Computed values

When monoclinic Al2Ba3N4 in #15 is calculated with DFT (r2SCAN), the unit cell volume (36 atoms) is 629.3 Å³ and the volume per atom is 17.48 Å³.
When hexagonal CoPd2Pt in #187 is calculated with DFT (r2SCAN), the unit cell volume is 56.88 Å³ and the number of formula units Z is 1.
We ran PET-OMat-S+D3(BJ) (machine-learned potential) on tetragonal AgAuIn2Te4 in #121 and found that its unit cell volume (16 atoms) is 531.7 Å³ and its volume per atom is 33.23 Å³.
We ran DFT (r2SCAN) on tetragonal As2GaIn3P2 in #115 and found that its unit cell volume is 409.9 Å³ and its number of atoms in the cell is 16.
We ran DFT (r2SCAN) on CsRbCd2As2 in P-3m1 and found that its unit cell volume is 202.6 Å³, its number of formula units Z is 1 and its volume per atom is 33.77 Å³.
When Pb2PuO5 in C2/m is calculated with DFT (r2SCAN), the unit cell volume (Z = 2) is 269.9 Å³.
When monoclinic CaLi2O8S2 in #15 is calculated with DFT (r2SCAN), the unit cell volume (52 atoms) is 616.7 Å³ and the volume per atom is 11.86 Å³.
We ran DFT (r2SCAN) on monoclinic AlInN3Sc in #10 and found that its unit cell volume (12 atoms) is 130.2 Å³.
We ran DFT (r2SCAN) on tetragonal Li2O6SnW in #83 and found that its unit cell volume (10 atoms) is 112.4 Å³ and its volume per atom is 11.24 Å³.
We ran DFT (r2SCAN) on Ca5Pt3 in P63/mcm and found that its unit cell volume (16 atoms) is 398.9 Å³ and its volume per atom is 24.93 Å³.
We ran DFT (LDA) on iridium and found that its unit cell volume (4 atoms) is 55.47 Å³.
We ran DFT-PBEsol on InGaNSb in Pmm2 and found that its unit cell volume is 82.85 Å³, its number of atoms in the cell is 4 and its volume per atom is 20.71 Å³.